Computed values

[HSE06 hybrid DFT] KFe2Cl6 [P-1]: largest absolute integrated magnetization in any Fe atomic sphere = 3.97 μ_B, largest absolute integrated magnetization in any Cl atomic sphere = 0.17 μ_B
[r2SCAN+rVV10] Si(110) covered by NaHF2(11-20), lattice match 3: ideal work of separation (W_sep) = 0.558 J m⁻², d_min (film–substrate) = 1.74 Å, interfacial dipole shift = -2.02 eV
[r2SCAN+rVV10] CsCdCmTe3 [Cmcm]: formation energy = -1.25 eV atom⁻¹
[r2SCAN meta-GGA] Sc2Te3 [R-3]: softest optical mode frequency at q = 0 (negative if unstable) = 75.43 1/cm, orientation-averaged phonon thermal conductivity at 300 K = 3.322 W m⁻¹ K⁻¹, κL (⊥ c, 300 K) = 3.579 W m⁻¹ K⁻¹, lattice thermal conductivity parallel to c (300 K) = 2.808 W m⁻¹ K⁻¹, directionally averaged lattice thermal conductivity at 300 K without isotope scattering = 3.367 W m⁻¹ K⁻¹
[r2SCAN+rVV10] FrTlO [C2/m]: NN Tl–O separation = 2.32 Å, NN Fr–O separation = 3.02 Å
[MACE-MPA-0 (machine-learned potential)] MgB2GeO6 [R-3], +1.5% isotropic strain within the (11-20) plane: strain energy per atom = 4.123 meV per atom, ⟨σ∥⟩ (tension positive) = 4.707 GPa
[r2SCAN with HSE06 band edges] Hf2(CN2)N2 [P-3m1], N vacancy, site 2d at 1/3 2/3 0.61 (remark: further charges may be stable): ε(3+/2+) − Ev = 1.03 eV, Ec − ε(3+/2+) = 2.52 eV, ε(2+/+) − Ev = 1.50 eV, Ec − ε(2+/+) = 2.05 eV, ε(+/0) − Ev = 3.13 eV, Ec − ε(+/0) = 0.41 eV
[PET-MAD-S 1.6 (machine-learned potential)] φ-AgIn2 [I4/mcm], -3% biaxial strain in the (001) plane, other dimensions held (remark: without LO-TO splitting): maximum zone-center phonon frequency (no LO-TO splitting) = 183 1/cm
[r2SCAN+U+rVV10] TlWOCl4 [C2/m]: effective hole mass 19° away from the [10−1] direction = 1.2 m_e, effective hole mass 8° away from the [101] direction = 2.6 m_e, mh* (∥ b) = 2.7 m_e
[r2SCAN meta-GGA] LaRhAs2 [Cmcm]: real part of the dielectric function at 633 nm = 3.5, ε2 at 633 nm = 16
[r2SCAN meta-GGA] Ba4LaSn3O12 [Im-3m]: real part of the dielectric function at 633 nm = 3.3, ε2 at 633 nm = 0.20
[r2SCAN meta-GGA] β-FeB [Pnma]: vibrational free energy at 50 K = 77 meV per atom, vibrational free energy at 100 K = 76 meV per atom, vibrational free energy at 200 K = 71 meV per atom, vibrational free energy at 298 K = 58 meV per atom, vibrational free energy at 600 K = -13 meV per atom, vibrational free energy at 1000 K = -162 meV per atom
[r2SCAN meta-GGA] ordered ZrCuSn0.5Si0.5As [P-4m2]: real part of the dielectric function at 633 nm = 7.4, ε2 at 633 nm = 21
[DFT (PBEsol)] ordered Mg0.375Cd0.125Zn0.5S [P3m1], V_{Mg}⁰ (site 2 of 3), pure-element reservoirs, 64-atom supercell (remark: doubtful: the cell isn't fully relaxed): defect formation energy = 5.80 eV
[r2SCAN+rVV10] Sr2BiAlSe5 [Cmc21]: average Sr Bader charge = 1.53 e, average Bi Bader charge = 1.16 e, average Al Bader charge = 2.20 e, average Se Bader charge = -1.28 e
[r2SCAN meta-GGA] PrCuCd [P-62m]: R(450 nm) = 51 %, R(550 nm) = 58 %, R(633 nm) = 56 %, R(650 nm) = 55 %